DFT results

We ran HSE06 on YV3O9 (C2/c, no. 15) and found that its calculated electronic band gap is 4.39 eV.